First-principles data

Task: estimate the GW (G₀W₀@r²SCAN) result for AgAu2O4 [I41/a].
Answer: separation of the spin-resolved valence band edges E_v↑ and E_v↓ 0.31 eV, CBM splitting between the two spin channels 1.23 eV, VBM quasiparticle weight Z 0.69 and quasi-particle pole strength at the conduction band bottom 0.70

Task: estimate the r2SCAN result for P as a dilute alloying solute in WGe2 [Pnma] (remark: it replaces Ge; with a chemical potential of 0.0 eV for the replaced atom).
Answer: enthalpy of solution from the pure element -0.42 eV